First-principles data

## Al3PO7 (R3m), H_i^0, 33-atom host supercell, chemical potentials taken from the elemental phases
GGA-PBEsol results
formation energy: 3.90 eV

## KMn(CO3)F (P-6c2)
r²SCAN+U results
formation energy: -2.19 eV/atom

## BaPdCdGa (R3m), -2% uniaxial strain along [0001]
HSE results
density of states within about 0.2 eV of the Fermi level: 0.494 states/eV per atom
mean Fermi velocity: 5.940 10⁵ m/s
energy relative to the unstrained cell: 1.803 meV/atom
uniaxial stress, positive in tension: -1.073 GPa

## KPa2ScP4 (R-3m), (0001) surface
r²SCAN results
work function: 1.65 eV

## Fe6Co3Sn7Ge2 (P6/mmm)
GGA-PBEsol results
formation energy: -0.10 eV/atom

## Hf2ZrGeO8 (I-42m)
r²SCAN results
largest longitudinal e: 2.50 C/m²
size of hydrostatic d: 0.0 pC/N
largest longitudinal g: 181 mV m/N
largest thickness coupling k2: 10.0 %
largest shear thickness coupling k2: 78.2 %
largest clamped film e31f: 8.42 C/m²

## beta-zirconium molybdate
HSE results
calculated band gap: 4.35 eV

## Li2CaMgCl6 (R3)
SevenNet-l3i5 (machine-learned potential) results
volume: 22.1 Å³/atom

## MgHfAgIn (P4mm)
r²SCAN results
interband ε2 (0.5 eV): 41
interband ε2 (0.75 eV): 34
interband ε2 (1 eV): 37
interband ε2 (1.25 eV): 30
interband ε2 (1.5 eV): 28
interband ε2 (2 eV): 25

## BaSiN2 (Cmce), at a temperature of 600 K
r²SCAN results
median speed (heat carriers along the best direction): 2.5 km/s
median lifetime (heat carriers along the best direction): 2.7 ps

## RbLi2Au2Sb2 (R-3m)
r²SCAN+rVV10 results
states at the Fermi level: 0.16 per eV per atom

## YPdAl11 (C2/m)
r²SCAN results
interband ε2 (3 eV): 14
interband ε2 (5 eV): 4.3

## Sr2Al3O6F (P-1)
HSE results
calculated band gap: 6.21 eV

## lanthanum dialuminide (Imma)
r²SCAN results
net magnetic moment: 0.00 μB/atom

## Sm3InS6 (Pnnm), (010) surface, ending in half a plane of In over S, from the bulk band edges
HSE results
remark: 4f levels left out
surface ionization energy: 6.78 eV

## La3BiO4Se3 (Amm2)
r²SCAN results
energy above hull: 25 meV/atom
cohesive energy: 5.56 eV/atom
density: 6.71 g/cm³
formation energy with spin-orbit coupling: -2.519 eV/atom

## Be3P2 (P42/nmc), at 600 K
r²SCAN results
frequency below which heat is carried (50%): 111 cm-1
frequency below which heat is carried (90%): 219 cm-1

## 3R-YCuO2
r²SCAN results
remark: without LO-TO splitting
highest zone-center phonon frequency: 679 cm-1

## Be (0001)/Cu2O (111) stack
r²SCAN+rVV10 with HSE06 band edges results
electron barrier: 0.76 eV

## Hf4GaPbAs6 (I-42m)
GGA-PBEsol results
bulk modulus: 114 GPa

## BaFeMo2O8 (C2/m)
r²SCAN+U results
remark: has imaginary modes
most imaginary phonon frequency: -82 cm-1
highest phonon frequency: 955 cm-1

## Sr7W4O19 (C2/m), P_i
r²SCAN, against HSE06's band edges results
defect's deepest level, from the nearer band edge: 1.94 eV

## CaMg2CrN4 (Pmn21), at 600 K
r²SCAN results
lattice thermal conductivity: 5.1 W/(m K)
isotopically pure lattice thermal conductivity: 5.1 W/(m K)
lattice thermal conductivity in 100 nm grains: 3.7 W/(m K)
lattice thermal diffusivity: 1.8 mm²/s
isochoric heat capacity: 2.87 MJ/(m³ K)
heat capacity weighted anharmonic linewidth percent of frequency: 2.9

## dicesium disulfide (Immm), hole-type charge carriers
r²SCAN with spin–orbit coupling results
Seebeck coefficient at 600 K (doping 1e+18 per cm³): 655 μV/K
Seebeck coefficient at 600 K (doping 1e+19 per cm³): 457 μV/K
Seebeck coefficient at 600 K (doping 1e+20 per cm³): 264 μV/K
Seebeck coefficient at 600 K (doping 1e+21 per cm³): 106 μV/K